r2SCAN+U gives PdNiAgO$_{4}$ [Imma, No. 74] a G of 24.3 GPa, an elastic modulus (E) of 69.3 GPa, a lateral contraction ratio ν of 0.42, a crystallographic density D$_{x}$ of 6.86 g/cc and a bulk modulus B of 145 GPa. DFT (PBEsol) predicts that W2Ru2Cu3Ni [Cmmm] has a volume per atom of 12.8 Å^3/atom. DFT (r2SCAN) predicts that ZnRhY$_{2}$ [P2$_{1}$/m, No. 11] has a free-carrier plasma energy without interband screening of 3.52 eV, a lowest principal unscreened plasma frequency of 2.62 eV, an energy of the lowest-lying plasmon of 12.88 eV, a plasmonic quality factor −ε$_{1}$/ε$_{2}$ at 633 nm of 0.31, a percentage of solar radiation absorbed by an opaque slab of 39 % and a luminous transmittance T$_{lum}$ for a 10 nm thin film of 33 %. r2SCAN with spin–orbit coupling gives Al$_{2}$GaNi$_{9}$ [P4/mmm, No. 123] an E$_{MCA}$ of -0.0002 meV per magnetic atom and a magnetization due to electron spin of 0.24 T.